DFT results

formula	space group	system	theory	mean distance to the nearest neighbour [Å]	mean distance from the Sb site to its 6 nearest neighbours [Å]
SbAlF6	R-3	on the lattice of IrAlF6	r2SCAN	1.834	2.191